PdCu4Zn [C2/m, #12] by r²SCAN => V_zz(Pd) 1.86 ×10²¹ V/m², η of the EFG at Pd 0.23, Pd quadrupolar coupling constant C_Q (absolute value) 29.7 MHz, frequency of the uppermost Pd NQR line 8.82 MHz, V_zz(Zn) -2.36 ×10²¹ V/m², η of the EFG at Zn 0.43